Simulation summary

Task: estimate the DFT-r2SCAN result for CoFeVO<sub>4</sub> (space group No. 74) (remark: the magnetic order is undecided).
Answer: largest atomic moment 3.77 μB, magnetisation 0.00 T, size of the spin polarisation at Fermi level 100 % and lead of parallel spins over the best other order -134 meV per magnetic atom

Task: estimate the DFT-r2SCAN result for TiFeCoGe (space group F-43m).
Answer: largest atomic moment 1.45 μB, magnetisation 0.00 T, size of the spin polarisation at Fermi level 0.0 % and lead of parallel spins over the best other order -64 meV per magnetic atom

Q: What does r2SCAN+rVV10 give for Na<sub>2</sub>OsTaO<sub>6</sub> (space group No. 12)?
A: The largest atomic moment is 1.21 μB, the magnetisation is 0.00 T, the size of the spin polarisation at Fermi level is 0.0 % and the lead of parallel spins over the best other order is -176.9 meV per magnetic atom.

Task: estimate the DFT-r2SCAN result for LaFe<sub>2</sub>Sb<sub>2</sub> (space group No. 139).
Answer: largest atomic moment 2.91 μB, magnetisation 0.00 T, size of the spin polarisation at Fermi level 0.0 % and lead of parallel spins over the best other order -17 meV per magnetic atom